{"formula": "monoclinic ZrO2", "sg": "P21/c", "case": "Si on Zr's site next to interstitial F", "xc": "HSE06", "remark": "Si_Zr–F_i(+1) can rearrange into a lower defect; Si_Zr–F_i can rearrange into a lower defect; the host may rearrange around Si_Zr–F_i(+1); the host may rearrange around F_i(0); F_i can rearrange into a lower defect", "binding energy (positive if they attract) (Si_Zr(+1) + F_i(0) → Si_Zr–F_i(+1)) [eV]": 0.50}
{"formula": "bixbyite In2O3", "sg": "Ia-3", "case": "C on O's site next to W on In's site", "xc": "r²SCAN", "remark": "C_O–W_In(+7) has rearranged away from the named sites; the host may rearrange around C_O–W_In(+7); C_O–W_In(+7) may not be converged; the host may rearrange around C_O(+4); a level of C_O–W_In may be missing", "binding energy (positive if they attract) (C_O(+4) + W_In(+3) → C_O–W_In(+7)) [eV]": -3.91}
{"formula": "α-Al2O3", "sg": "R-3c", "case": "F_O–La_Al pair", "xc": "HSE06", "remark": "the host may rearrange around F_O–La_Al(+3)", "binding energy (positive if they attract) (Fermi level at the valence band's top) [eV]": -0.18}
{"formula": "monoclinic Ga2O3", "case": "C_O–V_O pair", "xc": "HSE06", "remark": "C_O–v_O(+6) may not be converged; the host may rearrange around C_O–v_O(+6); C_O(+5) may not be converged", "binding energy (positive if they attract) (Fermi level at the host's own trapped hole's level) [eV]": -2.25}
{"formula": "InGaZnO4 (indium gallium zinc oxide)", "sg": "P2/m", "case": "F_O–Si_Ga pair, an ordered alloy", "xc": "PBE0", "binding energy (positive if they attract) (F_O(+1) + Si_Ga(+1) → F_O–Si_Ga(+2)) [eV]": -0.31}
{"formula": "monoclinic HfO2", "case": "Ca_Hf–H_i pair", "xc": "HSE06", "binding energy (positive if they attract) (Fermi level at mid-gap) [eV]": 0.88, "binding energy (positive if they attract) (Fermi level at the conduction band's bottom) [eV]": -0.20}
{"formula": "ZnO (zinc oxide)", "case": "Cl_O–N_O pair", "xc": "HSE06", "remark": "the host may rearrange around N_O(+3)", "binding energy (positive if they attract) (Fermi level at the valence band's top) [eV]": -1.32}
{"formula": "α-quartz SiO2", "sg": "P3221", "case": "B on Si's site next to interstitial H", "xc": "HSE06", "binding energy (positive if they attract) (Fermi level at the valence band's top) [eV]": 0.23, "binding energy (positive if they attract) (Fermi level at mid-gap) [eV]": 2.28, "binding energy (positive if they attract) (between neutral defects) [eV]": 5.96}
{"formula": "HfZrO4", "sg": "Pc", "case": "Y on Hf's site next to Y on Zr's site, an ordered alloy", "xc": "HSE06", "binding energy (positive if they attract) (Y_Hf(0) + Y_Zr(0) → Y_Hf–Y_Zr(0)) [eV]": 0.53, "binding energy (positive if they attract) (Y_Hf(-1) + Y_Zr(-1) → Y_Hf–Y_Zr(-2)) [eV]": -0.12}
{"formula": "AlN (aluminum nitride)", "case": "Be_Al–Ca_Al pair", "xc": "HSE06", "remark": "the host may rearrange around Be_Al–Ca_Al(+2)", "binding energy (positive if they attract) (Be_Al(0) + Ca_Al(+1) + h⁺ → Be_Al–Ca_Al(+2)) [eV]": 1.01}